Ba$_4$RhCuZn$_2$ in P-6m2; r2SCAN+rVV10; ε$_2$^inter(0.5 eV): 55; ε$_2$^inter(0.75 eV): 34; ε$_2$^inter(1 eV): 27; ε$_2$^inter(1.25 eV): 27; ε$_2$^inter(1.5 eV): 15; ε$_2$^inter(2 eV): 10
Y$_6$SiTe$_5$ in C2/m; r2SCAN+rVV10; ε$_2$^inter(3 eV): 5.6; ε$_2$^inter(5 eV): 8.9
PuMgRuRh in F-43m; DFT-r2SCAN; ε$_2$^inter(3 eV): 18; ε$_2$^inter(5 eV): 9.9
Ca$_4$YAu$_5$ in P4/mmm; DFT-r2SCAN; ε$_2$^inter(3 eV): 6.3; ε$_2$^inter(5 eV): 5.8
TiPdPt in Pnma; DFT-r2SCAN; ε$_2$^inter(3 eV): 24; ε$_2$^inter(5 eV): 9.4
RhPdAl2 in P4/mmm; DFT-r2SCAN; ε$_2$^inter(0.5 eV): 47; ε$_2$^inter(0.75 eV): 27; ε$_2$^inter(1 eV): 12; ε$_2$^inter(1.25 eV): 5.3; ε$_2$^inter(1.5 eV): 4.1; ε$_2$^inter(2 eV): 6.5
HfTi$_3$P$_4$ in P3m1; DFT-r2SCAN; ε$_2$^inter(3 eV): 13; ε$_2$^inter(5 eV): 9.9
SrRhSi$_3$ in I4mm; DFT-r2SCAN; ε$_2$^inter(3 eV): 12; ε$_2$^inter(5 eV): 8.2
LaNi$_2$PtB in Imma; DFT-r2SCAN; ε$_2$^inter(3 eV): 12; ε$_2$^inter(5 eV): 7.7
YScAl4 in F-43m; DFT-r2SCAN; ε$_2$^inter(0.5 eV): 51; ε$_2$^inter(0.75 eV): 26; ε$_2$^inter(1 eV): 23; ε$_2$^inter(1.25 eV): 26; ε$_2$^inter(1.5 eV): 31; ε$_2$^inter(2 eV): 39
CrPd4PtP in P4/mmm; DFT-r2SCAN; ε$_2$^inter(3 eV): 15; ε$_2$^inter(5 eV): 6.9
SrAgIn6 in P4/mmm; DFT-r2SCAN; ε$_2$^inter(3 eV): 13; ε$_2$^inter(5 eV): 2.5